Computed values

BeCu2SiS4 in I-42m, No. 121, (100) in-plane biaxial strain of +3% by HSE03 => calculated minimum direct energy gap 2.520 eV
B3As2Sb in P3m1, No. 156, -2.25% biaxial strain in (10-10), no Poisson relaxation by GW (G0W0 from r2SCAN) => calculated minimum direct energy gap 2.338 eV
NaLiSrSiO4 in I-4, No. 82, (001) in-plane biaxial strain of -3% by vdW-DF2 => calculated minimum direct energy gap 4.703 eV
MgSe in P42/mnm, No. 136, shear strain of +1.12% between the [001] and [110] directions by DD-r2SCANH => calculated minimum direct energy gap 4.486 eV [lab value: unstrained MgSe (zinc blende, F-43m): band gap = 4.05 eV (300 K)]
GeCl2 in P212121, No. 19 by TPSSh => calculated minimum direct energy gap 3.329 eV
Ga3AlPAs3 in P3m1, (11-20) surface, 4.0 Å film by HSE06 hybrid DFT => calculated minimum direct energy gap 2.659 eV
Be3ZnSe4 in P-43m, No. 215, at a pressure of 7.5 GPa by HSE06 hybrid DFT => calculated minimum direct energy gap 3.376 eV
ordered ZnSe0.5Te0.5 in P3m1, No. 156 by HSE06 hybrid DFT => calculated minimum direct energy gap 1.468 eV [lab value: ZnSe0.5Te0.5 (alloy, F-43m): band gap = 2.12 eV]